Computed values

| compound | space group | functional | result |
|---|---|---|---|
| ordered Au$_{2}$Ga$_{0.5}$Al$_{0.5}$ | P4/mmm | r²SCAN | Au 5d PDOS at E$_{F}$ (states/eV/Au atom) 0.067; Ga 4s PDOS at E$_{F}$ (states/eV/Ga atom) 0.19; Ga 4p PDOS at E$_{F}$ (states/eV/Ga atom) 0.28; Al 3p PDOS at E$_{F}$ (states/eV/Al atom) 0.24 |
| HfTiCo2Ir2Ga2 | P-4m2 | r²SCAN | Hf 5d PDOS at E$_{F}$ (states/eV/Hf atom) 0.27; Ti 3d PDOS at E$_{F}$ (states/eV/Ti atom) 0.45; Co 3d PDOS at E$_{F}$ (states/eV/Co atom) 0.27; Ir 5d PDOS at E$_{F}$ (states/eV/Ir atom) 0.23; Ga 4s PDOS at E$_{F}$ (states/eV/Ga atom) 0.020; Ga 4p PDOS at E$_{F}$ (states/eV/Ga atom) 0.20 |